{"formula": "C9H18S2Te", "sg": "P2_1", "xc": "r²SCAN+rVV10", "energy of the nonpolar reference structure relative to the polar phase [meV/atom]": 421}